Computed values

[DFT (r2SCAN)] SmN (space group Fm-3m): cell volume V (8 atoms) = 128.8 Å³
[DFT (LDA)] cubic perovskite NaMgF₃: cell volume V (5 atoms) = 56.99 Å³
[DFT (PBEsol)] Ru₄C₃Si (space group R3): cell volume V (hexagonal axes) = 271.5 Å³, number of atoms in the cell = 24, volume per atom = 11.31 Å³
[DFT (PBE)] CsCl-type AgF: cell volume V (Z = 1) = 27.84 Å³, volume per atom = 13.92 Å³
[DFT (r2SCAN)] AlGa₃Se₂S₂Te₂ (space group P1): cell volume V (10 atoms) = 274.4 Å³
[DFT (r2SCAN)] FeAl₂O₄ (space group I4₁/amd): cell volume V = 269.1 Å³, number of formula units Z = 4, volume per atom = 9.610 Å³
[SevenNet-0 (machine-learned potential)] Ba4Au4BiSb3 (space group P-43m): cell volume V (Z = 1) = 405.5 Å³, volume per atom = 33.79 Å³
[MACE-MPA-0+D3(BJ) (machine-learned potential)] LaBr3 (space group R-3): cell volume V (hexagonal axes, 24 atoms) = 945.0 Å³, volume per atom = 39.38 Å³
[MACE-MPA-0 (machine-learned potential)] LaTaN₂O (space group P3₂21): cell volume V = 201.4 Å³, number of formula units Z = 3
[revPBE] HfAu₂ (space group I4/mmm): cell volume V = 114.4 Å³, number of atoms in the cell = 6, volume per atom = 19.07 Å³
[DFT (PBE)] ZrNb₃Si₂C₆ (space group P3m1): cell volume V = 160.3 Å³, number of atoms in the cell = 12
[DFT (r2SCAN)] TlGa₃(BO₃)₄ (space group R-3): cell volume V (hexagonal axes) = 555.6 Å³, number of atoms in the cell = 60
[hybrid DFT (HSE06)] Fe₇C₃ (space group Pnma) (remark: it relaxed far from the starting structure): cell volume V = 399.6 Å³, number of formula units Z = 4, volume per atom = 9.990 Å³
[DFT (r2SCAN)] Ba₅Ag₃ (space group P4/ncc): cell volume V (32 atoms) = 1324 Å³, volume per atom = 41.38 Å³
[HSE06+D3] C₆Br₄O₆Ru₂ (space group C2/m): cell volume V (36 atoms) = 730.9 Å³
[CHGNet 0.3.0 (machine-learned potential)] Mn₃Ir (space group P6₃/mmc): cell volume V = 94.56 Å³, number of atoms in the cell = 8
[DFT (r2SCAN)] InAlS₂ (space group P-1): cell volume V (8 atoms) = 198.5 Å³
[hybrid DFT (HSE06)] RbK₃Se₂ (space group P4₂/mcm): cell volume V (12 atoms) = 474.0 Å³
[r²SCAN0] diamond cubic Si: cell volume V = 159.8 Å³, number of atoms in the cell = 8, volume per atom = 19.98 Å³
[DFT (r2SCAN)] CeUPu₂N₄ (space group P2/m): cell volume V (8 atoms) = 122.8 Å³
[DFT (PBE)] RbNdSe2 (space group R-3m): cell volume V (hexagonal axes) = 399.6 Å³, number of formula units Z = 3
[DFT (r2SCAN)] BeHgZn₂S₄ (space group R3m): cell volume V (hexagonal axes, Z = 3) = 471.8 Å³
[SevenNet-l3i5 (machine-learned potential)] Hg₂Zn₃S₅ (space group Cm): cell volume V = 456.5 Å³, number of formula units Z = 2, volume per atom = 22.82 Å³
[r²SCAN+rVV10] BeCu₂GeSe₄ (space group I-42m): cell volume V = 320.7 Å³, number of formula units Z = 2